First-principles data

1. Cd$_4$BeS$_5$ in No. 82, (100) slab, top layer Cd, then S, from the bulk band edges: r2SCAN meta-GGA surface electron affinity 4.29 eV
2. GeSi5 in R32, (0001) surface, 12.7 Å film, hydrogen-capped: TASK surface electron affinity 3.37 eV
3. α-NaAsF$_6$, (10$\bar{1}$4) slab, top layer F, then F, from the bulk band edges: HSE06 hybrid DFT surface electron affinity 3.42 eV
4. Ca$_4$(CN$_2$)N$_2$ in No. 62, (001) slab, top layer Ca, then N, from the bulk band edges: HSE06 hybrid DFT surface electron affinity -0.49 eV
5. LaGeBO$_5$ stillwellite in No. 144, (10$\bar{1}$0) slab, top layer O, then O, LaGe and O, from the bulk band edges: HSE06 hybrid DFT surface electron affinity 2.35 eV
6. Ba$_5$CaTe$_6$ in No. 12, (010) slab, top layer 2 Ba, then 2 Te, from the bulk band edges: HSE06 hybrid DFT surface electron affinity 2.28 eV
7. HgGa$_4$Sb$_4$Te in No. 160, (11$\bar{2}$0) slab, top layer HgGa$_4$Sb$_4$Te, then HgGa$_4$Sb$_4$Te, from the bulk band edges: r2SCAN+rVV10 surface electron affinity 4.45 eV
8. Mg$_{14}$CdZnO$_{16}$ in No. 47, (001) slab, top layer Mg$_4$O$_4$, then Mg$_4$O$_4$ and Mg$_4$O$_4$, from the bulk band edges: HSE06 hybrid DFT surface electron affinity 0.61 eV
9. NaMnCl3 in R-3, (10-11) surface, 10.8 Å film: DFT-LDA surface electron affinity 3.67 eV
10. SnGe4C in Cm, (010) surface, 3.8 Å film: DFT (PBEsol) surface electron affinity 4.07 eV
11. BaY$_2$O$_4$ in No. 62, (001) slab, top layer O, then O and Ba, from the bulk band edges: HSE06 hybrid DFT surface electron affinity 0.93 eV
12. rhodochrosite (MnCO$_3$) in No. 167, (10$\bar{1}$4) slab, top layer O, then MnCO, from the bulk band edges: HSE06 hybrid DFT surface electron affinity 1.68 eV